Task: estimate the r2SCAN+rVV10 result for YAgS2 (I41md, #109).
Answer: net moment 0.00 μB per formula unit

Task: estimate the vdW-DF-cx result for NbMn2Te6 (C2/m, #12) (remark: another spin order may be lower).
Answer: net moment 4.29 μB per formula unit

Task: estimate the r²SCAN result for Li4Cr3Ti3V2O16 (Cm).
Answer: net moment 6.00 μB per formula unit

Task: estimate the r2SCAN+U result for FeIn3O6 (Ia-3, #206).
Answer: net moment 0.00 μB per formula unit

Task: estimate the r2SCAN+rVV10 result for VMo2TaSe8 (P3m1, #156) (remark: another spin order may be lower).
Answer: net moment 1.72 μB per formula unit

Q: What does r²SCAN give for Hf3MoCN3 (Pm-3m, #221) (remark: another spin order may be lower)?
A: The net moment is 1.91 μB per formula unit.

Task: estimate the r2SCANh result for Cu12Zn6TiSi5Te12S12 (C2).
Answer: net moment 0.00 μB per formula unit

Q: What does r²SCAN give for RbIrF6 (R-3m, #166) (remark: other calculations of this phase find no net moment)?
A: The net moment is 2.0 μB per formula unit.